RbNiThS$_3$ in No. 63 was studied in r2SCAN+rVV10, where its cell volume per atom equals 25.4 Å³ per atom.